Simulation summary

| formula | symmetry | system | functional | volume per atom [Å³ per atom] |
|---|---|---|---|---|
| orthorhombic Ga6Ag3Mg | Cmc2_1 | - | r²SCAN | 18.1 |
| GeWO4 | P21/c | - | r²SCAN | 13.5 |
| tetragonal Pt9Mn2Mg | P4/mmm | - | r²SCAN | 15.0 |
| tetragonal Ga2ZnMgSr | I-4m2 | - | HISS | 22.3 |
| TiZr2Si2 | P4/mbm | - | BLYP | 18.4 |
| monoclinic In2MnI8 | C2/m | - | r2SCAN+U+rVV10 | 41.0 |
| trigonal Sc6Ca2SrO12 | P-3 | - | r2SCAN+rVV10 | 12.0 |
| monoclinic ZnKCsI4 | P2_1/m | - | r2SCAN+rVV10 | 42.2 |
| V0.5Mn0.5B2 | P6/mmm | random-alloy phase | r²SCAN | 7.8 |
| cubic InZnMgY | F-43m | - | r²SCAN | 22.1 |
| rhombohedral Cu3Ru2Mo3 | R32 | - | HISS | 13.7 |
| KHgCl3 | Pnma | - | r2SCAN+rVV10 | 29.5 |
| tetragonal Mg2Ca6CN | P4/mmm | under 2 GPa | optPBE-vdW | 25.1 |
| monoclinic SnInPt2Ca | P2_1/m | - | r²SCAN | 22.5 |
| orthorhombic Ca2OSe | Pmmm | - | HSEsol | 19.9 |
| orthorhombic FePrN2 | Cmcm | - | r²SCAN | 13.4 |
| monoclinic UCs3Se4 | P2/c | - | r2SCAN+rVV10 | 38.4 |
| monoclinic PtPd3Te4 | C2/m | - | PBEsol | 21.1 |
| rhombohedral VAuF6 | R-3 | - | HSE12 | 16.5 |
| orthorhombic Ga4InAlP2As4 | C222 | - | PBEsol | 22.6 |
| tetragonal Bi2SnMg | I-42d | - | r2SCAN+rVV10 | 37.1 |
| Co6CuAu | P2/m | - | r²SCAN | 11.9 |
| triclinic TiPuF6 | P-1 | - | r2SCAN+U | 16.1 |
| orthorhombic Au3Ca2P | Pmm2 | - | r²SCAN | 22.1 |